DFT results

## ZrTiGe (R3m, #160)
LDA (VWN) results
calculated energy band gap: 0.0 eV

## HfZn3 (Pm-3m, #221)
r2SCAN+rVV10 results
V/N: 16 Å³ per atom

## ordered In0.5Al0.5P (R-3m, #166), in the InGaP2 lattice
DFT-PBEsol results
e-ph resistivity at 300 K (I ∥ ab): 58.02 μΩ-cm
phonon resistivity ρ_ph parallel to c at T = 300 K: 41.69 μΩ-cm
electron-phonon coupling constant λ: 1.256
300 K electron mean free path: 2.611 nm

## zinc orthotellurate (Zn3TeO6) (R3, #146)
r2SCAN+rVV10 results
hole effective mass in the heaviest direction: 6.58 mₑ
energy separation to the next band at the valence band maximum: 0.11 eV
smallest splitting between the lowest and next conduction bands near the conduction band minimum: 4.30 eV
minimum energy spacing between the highest and second-highest valence bands near the band edge: 0.00 eV
energy separation between the CBM and the opposite-spin conduction band edge: 0.00 eV
energy separation between the VBM and the opposite-spin valence band edge: 0.00 eV

## Zn2TeCl2 (I-4m2, #119)
r2SCAN+rVV10 results
D_calc: 4.31 g cm⁻³
energy above the lowest-energy combination of other phases: 84 meV per atom
E_coh: 2.68 eV/atom

## IrZn (P6_3/mmc, #194), in the IrSn lattice
optB88-vdW results
calculated energy band gap: 0.0 eV

## lithium hexafluoroferrate(III) (Li3FeF6) (P2_1/c, #14)
r2SCAN+U results
D_calc: 3.23 g cm⁻³
energy above the lowest-energy combination of other phases: 21 meV per atom

## CsPd4CdP2 (P4/mmm, #123)
DFT-r2SCAN results
D_calc: 6.81 g cm⁻³
E_coh: 3.56 eV/atom
DOS at E_F: 0.53 per eV per atom

## Rb4UO5 (I4), temperature: 300
DFT-r2SCAN results
phonon thermal conductivity κ_ph in the direction where it is highest, from the Boltzmann equation with r2SCAN at 300 K: 1.81 W m⁻¹ K⁻¹
smallest principal value of the lattice thermal conductivity tensor at 300 K from the Boltzmann transport equation with r²SCAN: 1.79 W m⁻¹ K⁻¹
max/min LTC anisotropy at 300 K (DFT-r2SCAN + BTE): 1.01
average LTC at 300 K excluding isotope scattering, from r2SCAN Boltzmann transport calculations: 1.81 W m⁻¹ K⁻¹
mean fractional phonon linewidth ⟨Γ/ω⟩ at T = 300 K from r²SCAN: 4.6 %
relative coherence contribution to the lattice thermal conductivity at 300 K (r2SCAN): 9 %

## cesium metaarsenite (CsAsO2) (I-4, #82)
DFT-r2SCAN results
D_calc: 4.16 g cm⁻³
energy above the lowest-energy combination of other phases: -8 meV per atom
E_coh: 3.93 eV/atom

## Na2Si3O7 (P21/c)
r2SCAN+rVV10 results
D_calc: 2.53 g cm⁻³
energy above the lowest-energy combination of other phases: 22 meV per atom
E_coh: 5.87 eV/atom

## rock salt lithium bromide (Fm-3m, #225)
DFT-PBEsol results
Voigt–Reuss–Hill shear modulus: 19.15 GPa
Young's modulus (Voigt–Reuss–Hill average): 47.09 GPa
elastic constant C11: 53.15 GPa
elastic constant C12: 16.94 GPa
elastic constant C44: 19.88 GPa
lab value: shear modulus = 14.7 GPa (rock salt, 300 K, Hill average of single-crystal elastic constants, ultrasonic pulse), Young's modulus = 37.67 GPa (NaCl structure, polycrystal, 298 K, Voigt-Reuss-Hill average of single-crystal constants, from single-crystal elastic constants), C11 = 39.4 GPa (rocksalt), C12 = 18.9 GPa (NaCl type, single crystal, 300 K, adiabatic), C44 = 19.1 GPa (rock salt, single crystal)

## B3 aluminum antimonide, at a pressure of 6 GPa
DFT (LDA) results
remark: doubtful
mean coefficient of linear thermal expansion at T = 300 K: -0.118 10⁻⁶/K
overall Grueneisen parameter (T = 300 K): -0.020
lab value: AlSb (F-43m) at ambient pressure: linear thermal expansion coefficient = 4.88 10⁻⁶/K (300 K), Grüneisen parameter = 0.6 (high-temperature value, thermal expansion)

## Nb3NiZn (I4mm, #107), under uniaxial strain of +1.6% in the [100] direction
DFT (LDA) results
density of electronic states g(E) within roughly 0.2 eV on either side of the Fermi level: 0.707 states/eV per atom

## Sc2InN3 (I4/mmm, #139), +2.4% strain along the [001] axis, no transverse cell relaxation
PET-OMAD-S (machine-learned potential) results
E(ε) − E(0): 5.650 meV per atom
σ_uniaxial (tensile > 0): 6.175 GPa

## NaCl-type rhodium monohydride
DFT-r2SCAN results
largest site-resolved magnetic moment: 0.69 μ_B
spontaneous magnetization: 0.57 T
magnitude of the spin polarisation P at the Fermi energy: 49 %
energy by which FM order is favored over the best competing order: 35 meV per magnetic atom